Compound	Space group	Method	Remark	Magnetic moment [μB per formula unit]
Ca2C3	C2/m	DFT (r2SCAN)	-	0.00
MgF	P4/nmm, No. 129	DFT (r2SCAN)	-	0.00
PtCo2Fe3	Imma, No. 74	DFT (PBE)	another spin order may be lower	12.19
Y2ReAl3	P63/mmc	DFT (r2SCAN)	-	0.00